DFT results

[r2SCAN] lanthanum oxycarbonate (space group Cmcm): unit cell volume (Z = 4) = 461.1 Å³
[PET-OMat-S (machine-learned potential)] Ag2CdSiS4 (space group Pmn21): volume of the unit cell = 364.7 Å³, number of atoms in the cell = 16
[BEEF-vdW] H4CoO2F2 (space group C2/m): unit cell volume (Z = 2) = 165.8 Å³
[r2SCAN+U] Ti3GeO8 (space group C222): unit cell volume = 269.5 Å³, number of formula units Z = 2
[HSE06] ZnSiAsP (space group Cc): cell volume = 325.1 Å³, number of atoms in the cell = 16
[r2SCAN] LiGaGe-type lithium zinc antimonide: cell volume (6 atoms) = 121.3 Å³
[MACE-MPA-0 (machine-learned potential)] Mn4C (space group Pm-3m): volume of the unit cell = 53.60 Å³, number of atoms in the cell = 5
[revTPSS] rock-salt aluminum antimonide (space group Fm-3m): unit cell volume (Z = 4) = 184.3 Å³, volume per atom = 23.03 Å³
[r2SCAN] Pb2HfTiO6 (space group I4mm): conventional cell volume = 265.5 Å³, number of formula units Z = 2
[PET-OMat-S (machine-learned potential)] Nb2WMo2 (space group Fmm2): unit cell volume = 335.9 Å³, number of formula units Z = 4
[PET-OMAD-S (machine-learned potential)] TaPd2Al (space group Cmmm): conventional cell volume = 118.9 Å³, number of atoms in the cell = 8
[PET-OMat-S (machine-learned potential)] MgCo2O3 (space group P3m1): unit cell volume (6 atoms) = 73.72 Å³
[PBEsol] Sn3PbSeS3 (space group P4/mmm): volume of the unit cell = 199.1 Å³, number of atoms in the cell = 8
[HSE06] Ruddlesden-Popper Rb3Cd2Cl7: unit-cell volume = 736.2 Å³, number of atoms in the cell = 24
[HSE06] K2TiO2(O2) (space group C2/c): unit cell volume (28 atoms) = 419.4 Å³
[PET-OMat-S (machine-learned potential)] cesium tin iodide (space group R3m): unit cell volume (hexagonal axes) = 761.9 Å³, number of atoms in the cell = 15
[LDA] C49 zirconium disilicide: cell volume (Z = 4) = 192.2 Å³, volume per atom = 16.01 Å³
[r2SCAN+rVV10] KLaGeSe4 (space group P21): cell volume V (Z = 2) = 411.9 Å³, volume per atom = 29.42 Å³
[PBEsol] Sc5Hf3C8 (space group R-3m): unit-cell volume (hexagonal axes) = 591.8 Å³, number of atoms in the cell = 48
[vdW-DF2] PdFe2 (space group Immm) (remark: doubtful: it relaxed to a cell whose proportions differ from the given one's by over 8%): conventional cell volume (6 atoms) = 87.50 Å³
[r2SCAN+D4] cesium antimony bromide (space group P-3m1): unit-cell volume = 527.0 Å³, number of atoms in the cell = 14
[r2SCAN] Sr3Ag2Ge3 (space group Cmcm): cell volume V = 841.0 Å³, number of formula units Z = 4
[r2SCAN] Zr2Cu4As5 (space group I4/mmm): unit cell volume = 361.5 Å³, number of formula units Z = 2
[r2SCAN+U] copper ferrite (space group P4_122): unit cell volume (28 atoms) = 296.2 Å³